Crystal & Symmetry & Method & Density of electronic states g(E) within roughly 0.2 eV on either side of the Fermi level [states/eV per atom] \\
\hline
InNb$_{3}$ & Pm-3n & PBEsol & 1.506 \\